Computed values

According to r2SCAN, NiCu$_6$Sn$_2$ intermetallic (P3m1) has a ΔE$_f$ of 0.03 eV atom⁻¹. According to r²SCAN+U, the copper zinc fluoride Cu$_3$ZnF$_8$ (Cm) has a ΔE$_f$ of -1.98 eV atom⁻¹. According to SevenNet-l3i5+D3(BJ) (machine-learned potential), the magnesium cadmium zinc oxide MgCd$_2$Zn$_2$O$_5$ (P1) (P1 order) has a ΔE$_f$ of -1.50 eV atom⁻¹. At the HSE06 level, Ba$_3$SeO$_6$ (R-3) shows a ΔE$_f$ of -2.11 eV atom⁻¹. According to r2SCAN, the strontium copper tin oxide SrCu$_3$Sn$_4$O$_{12}$ (Im-3) has a ΔE$_f$ of -1.67 eV atom⁻¹. According to r²SCAN+rVV10, K$_8$HI$_4$Br$_3$ (R-3m) has a ΔE$_f$ of -1.60 eV atom⁻¹. According to r²SCAN+rVV10, ordered BeTe$_{0.5}$Se$_{0.5}$ (Pmm2) has a ΔE$_f$ of -0.67 eV atom⁻¹. At the vdW-DF3-opt2 level, CdHgSBr (Cmmm) shows a ΔE$_f$ of -0.27 eV atom⁻¹. According to r2SCAN, TiPdAl$_2$ intermetallic (P4/mmm) has a ΔE$_f$ of -0.64 eV atom⁻¹. At the r²SCAN+D3(BJ) level, the barium tantalum nitride BaTaN$_2$ (R-3m) shows a ΔE$_f$ of -1.13 eV atom⁻¹. At the HSE06 level, In2GaAsSb2 (Cm) (remark: doubtful: it includes the strain energy of another functional's geometry) shows a ΔE$_f$ of 0.00 eV atom⁻¹. According to r²SCAN+rVV10, the copper gold titanium selenide CuAu$_2$TiSe$_4$ (P2$_1$/m) has a ΔE$_f$ of -0.44 eV atom⁻¹. According to r2SCAN, AlLaGe$_2$O$_7$ (P2$_1$/c) has a ΔE$_f$ of -2.66 eV atom⁻¹. According to PBEsol, the copper silver oxide Cu$_3$AgO$_4$ (Cmmm) has a ΔE$_f$ of -0.47 eV atom⁻¹. At the r²SCAN+D4+SOC level, InCdCsBr$_2$Cl$_4$ (C2) (remark: doubtful: it includes the strain energy of another functional's geometry) shows a ΔE$_f$ of -1.59 eV atom⁻¹. According to r²SCAN+rVV10, the cesium cadmium scandium selenide CsCdScSe$_3$ (P2$_1$/m) has a ΔE$_f$ of -1.47 eV atom⁻¹. According to r2SCAN, Ti$_4$CN$_3$ (R-3m) has a ΔE$_f$ of -1.72 eV atom⁻¹. At the SCAN level, Al$_7$As$_2$Sb$_5$ (R3m) (remark: doubtful: it includes the strain energy of another functional's geometry) shows a ΔE$_f$ of -0.29 eV atom⁻¹. At the r2SCAN level, Zr12Tl3Sn (Pmmm) shows a ΔE$_f$ of -0.23 eV atom⁻¹. According to r2SCAN, In3Se4 (Fd-3m) has a ΔE$_f$ of -0.62 eV atom⁻¹. According to MACE-MPA-0 (machine-learned potential), LaRhSi (P213) has a ΔE$_f$ of -0.99 eV atom⁻¹. According to r²SCAN+rVV10, Cs2AgCaBr5 (Cmc21) has a ΔE$_f$ of -1.78 eV atom⁻¹. At the r2SCAN level, Pd$_5$Al$_2$ intermetallic (Ibam) shows a ΔE$_f$ of -0.69 eV atom⁻¹. At the PBEsol level, GaAsO4 (C2/m) shows a ΔE$_f$ of -1.46 eV atom⁻¹. As measured, GaAsO4 (P3121) has a formation enthalpy of -240.6 kcal/mol (298 K). At the r2SCAN level, the tantalum manganese silicide TaMnSi (P-62m) shows a ΔE$_f$ of -0.56 eV atom⁻¹. At the LDA level, ordered In$_{0.5}$Al$_{0.5}$Te (Cm) shows a ΔE$_f$ of -0.31 eV atom⁻¹. According to PET-OMAD-S (machine-learned potential), MgTaCu$_4$ intermetallic (F-43m) has a ΔE$_f$ of 0.06 eV atom⁻¹. According to r2SCAN, Ni$_5$Al$_6$ intermetallic (Immm) has a ΔE$_f$ of -0.65 eV atom⁻¹. According to r2SCAN, NbNiRuRh intermetallic (Pmmm) has a ΔE$_f$ of -0.34 eV atom⁻¹. According to BEEF-vdW, CBrF$_3$ (Cmc2$_1$) has a ΔE$_f$ of -1.38 eV atom⁻¹. At the r2SCAN level, the lanthanum cobalt boride La$_3$Co$_{13}$B$_2$ (P6/mmm) shows a ΔE$_f$ of -0.04 eV atom⁻¹. At the SevenNet-0 (machine-learned potential) level, ScMnIr$_4$ intermetallic (F-43m) (remark: not the ground state) shows a ΔE$_f$ of -0.28 eV atom⁻¹.